Q: What does at 2090 nm, r2SCAN carried to HSE06's gap by Miller's rule give for GaSe (No. 187)?
A: The maximum second-order NLO coefficient d with the second harmonic co-polarized with the 2090 nm pump is 26.09 pm/V, the powder d_eff (λ = 2090 nm) is 18.00 pm/V, the phase-matched figure of merit d_eff²/n³ at 2090 nm is 30.316 pm²/V² and the highest phase-matchable effective SHG coefficient at 2090 nm is 23.74 pm/V.